Computed values

compound  symmetry  functional  result
Br₅KRb₂Sn  No. 36  r²SCAN+rVV10  nearest neighbours (Sn–Br) 2.75 Å; nearest neighbours (K–Br) 3.13 Å; nearest neighbours (Rb–Br) 3.42 Å
Ni₃Te₂  No. 11  DFT-r2SCAN  nearest neighbours (Ni–Te) 2.49 Å; nearest neighbours (Ni–Ni) 2.58 Å
La₃Ni₂Pt₆Rh  No. 166  DFT-r2SCAN  nearest neighbours (Ni–Pt) 2.56 Å; nearest neighbours (Rh–Pt) 2.77 Å; nearest neighbours (La–Ni) 3.13 Å; nearest neighbours (La–Pt) 3.15 Å
HgK₄O₁₂Pu₃  No. 2  r²SCAN+U  nearest neighbours (Pu–O) 1.89 Å; nearest neighbours (Hg–O) 2.24 Å; nearest neighbours (K–O) 2.91 Å
La₅SSe₄  No. 139  r²SCAN+rVV10  nearest neighbours (La–S) 2.92 Å; nearest neighbours (La–Se) 3.02 Å
Ni₂O₇P₂  No. 12  r²SCAN+U  nearest neighbours (P–O) 1.52 Å; nearest neighbours (Ni–O) 2.03 Å
Ir₄PtSc₅  No. 123  DFT-r2SCAN  nearest neighbours (Sc–Ir) 2.78 Å; nearest neighbours (Sc–Pt) 2.84 Å
Cl₆ReTl  No. 148  r²SCAN+rVV10  nearest neighbours (Re–Cl) 2.31 Å; nearest neighbours (Tl–Cl) 3.33 Å
CoCuTe₆  No. 148  DFT-r2SCAN  nearest neighbours (Co–Te) 2.54 Å; nearest neighbours (Cu–Te) 2.72 Å
F₈In₂Ra  No. 12  DFT-r2SCAN  nearest neighbours (In–F) 2.17 Å; nearest neighbours (Ra–F) 2.77 Å
LiNOTi  No. 59  DFT-r2SCAN  nearest neighbours (Ti–O) 1.99 Å; nearest neighbours (Li–O) 2.04 Å; nearest neighbours (Ti–N) 2.04 Å
Sc3Co2  C2/m  DFT-r2SCAN  nearest neighbours (Sc–Co) 2.53 Å